Simulation summary

crystal	space group	case	functional	remark	result
tetragonal LaVO4	No. 141	ruthenium incorporated on the vanadium sublattice (Ru(V))	r²SCAN, against HSE06's band edges	-	defect's donor level, below the conduction-band bottom 1.75 eV; defect's acceptor level, above the valence-band top 3.66 eV; defect's deepest level, from the nearer band edge 1.75 eV; peak of the defect's emission 1.56 eV; defect's classical barrier to capture 0.47 eV
BaNb8O14	Pbam	interstitial H	a hydrogen-like model (on r²SCAN's band mass)	a hydrogen-like estimate	defect's donor level, below the conduction-band bottom 0.02 eV; defect's deepest level, from the nearer band edge 0.02 eV
CaFe2O4-type CaGa2O4	-	silver incorporated on the calcium sublattice (Ag(Ca))	r²SCAN, against HSE06's band edges	-	defect's donor level, below the conduction-band bottom 3.56 eV; defect's acceptor level, above the valence-band top 1.84 eV; defect's deepest level, from the nearer band edge 1.84 eV
ZnHfN2	No. 156	interstitial fluorine (F(i))	r²SCAN, against HSE06's band edges	-	defect's donor level, below the conduction-band bottom 2.49 eV; defect's acceptor level, above the valence-band top 0.86 eV; defect's deepest level, from the nearer band edge 0.86 eV